{"compound": "MgO(100)/cubic C(111) interface", "method": "r2SCAN+rVV10", "shortest distance across [Å]": 1.48}
{"compound": "PdGe(101)/AlSb(100) interface", "method": "r2SCAN+rVV10", "shortest distance across [Å]": 2.46}
{"compound": "Ta₂GaC(0001)/Si₃Ge(112) [diamond structure (110)] interface", "method": "r2SCAN+rVV10", "shortest distance across [Å]": 2.55, "interface dipole [eV]": 0.33}
{"compound": "NbIr(110)/CdZnTe₂(001) [zincblende (100)] interface", "method": "r2SCAN+rVV10", "shortest distance across [Å]": 2.54, "interface dipole [eV]": -0.06}
{"compound": "P6/mmm HfB2(0001) on F-43m ErAuSn(110)", "method": "r2SCAN+rVV10", "shortest distance across [Å]": 2.82, "interface dipole [eV]": 0.841}
{"compound": "Al₆Ge₅(112̄0)/Si(111) interface", "method": "r2SCAN+rVV10", "shortest distance across [Å]": 2.37}
{"compound": "Nb₂Se(100)/BaSnO₃(110) interface", "method": "r2SCAN+rVV10", "shortest distance across [Å]": 1.98, "interface dipole [eV]": -0.255}
{"compound": "Y₂C(101̄4)/CaO(100) interface", "method": "r2SCAN+rVV10", "shortest distance across [Å]": 2.34, "interface dipole [eV]": 2.20}
{"compound": "Pbcn W2C(010) on R-3m KLuS2(10-14)", "method": "r2SCAN+rVV10", "shortest distance across [Å]": 2.29, "interface dipole [eV]": 1.37}
{"compound": "PrMg₂(100)/hexagonal CdS(101̄0) interface", "method": "r2SCAN+rVV10", "shortest distance across [Å]": 2.60, "interface dipole [eV]": -1.36}
{"compound": "Pd(110)/AgInTe₂(110) interface", "method": "r2SCAN+rVV10", "shortest distance across [Å]": 2.52, "interface dipole [eV]": 0.228}
{"compound": "Al(110)/BaZnO₂(011̄2) interface", "method": "r2SCAN+rVV10", "shortest distance across [Å]": 1.71, "interface dipole [eV]": 0.60}
{"compound": "Zr₃O(0001)/ThOTe(001) interface", "method": "r2SCAN+rVV10", "shortest distance across [Å]": 2.86, "interface dipole [eV]": -0.286}
{"compound": "Li(100)/KSnAs(101̄0) interface", "method": "r2SCAN+rVV10", "shortest distance across [Å]": 2.55, "interface dipole [eV]": 0.49}
{"compound": "Fd-3m C(111) on C2/c ZrMo2O8(20-1)", "method": "r2SCAN+rVV10", "shortest distance across [Å]": 1.39}
{"compound": "Ta₅B₆(010)/ZnTe(110) interface", "method": "r2SCAN+rVV10", "shortest distance across [Å]": 2.07}